ZrPt₂Cu₂ (C2/m, No. 12) | r²SCAN | N(EF) including spin-orbit coupling: 0.47 per eV per atom | cohesion energy calculated with SO coupling: 5.33 eV atom⁻¹
PtAu2Sn4 (C2/m) | r²SCAN | N(EF) including spin-orbit coupling: 0.40 per eV per atom
Mg₆ZnSn (P4/mmm, No. 123) | r²SCAN | N(EF) including spin-orbit coupling: 0.37 per eV per atom
KTl₃(CO₃)₄ (R32, No. 155) | r²SCAN | N(EF) including spin-orbit coupling: 0.22 per eV per atom
SrSnSi (C2/m) | r²SCAN | N(EF) including spin-orbit coupling: 0.14 per eV per atom
Sc₂SbN (P4/nmm, No. 129) | r²SCAN | N(EF) including spin-orbit coupling: 0.10 per eV per atom
Y3CTe2 (C2/c) | r2SCAN+rVV10 | N(EF) including spin-orbit coupling: 0.38 per eV per atom
Hf₃Ti₄TaN₈ (R3̄m, No. 166) | r²SCAN | N(EF) including spin-orbit coupling: 0.39 per eV per atom | cohesion energy calculated with SO coupling: 6.94 eV atom⁻¹